Computed values

[HSE06+D3(BJ)] BGa2Sb3As6 in P3m1, no. 156: calculated band gap = 0.00 eV